Simulation summary

r2SCAN+rVV10 predicts that monoclinic La2YZrAs4 (P2/m) has a per-atom electron population of the occupied La(5d) states of 2.0, a per-atom electron population of the occupied La(4f) states of 0.2, a centre of gravity of the occupied La 4f states with respect to the Fermi energy of -2.02 eV, a per-atom electron population of the occupied Y(4d) states of 2.0, a per-atom electron population of the occupied Zr(4d) states of 2.8 and a centre of gravity of the occupied Zr 4d states with respect to the Fermi energy of -2.86 eV.